Calculations on Tl4WO5 (space group P21) with r²SCAN yield a conventional cell volume (20 atoms) of 496.4 Å³.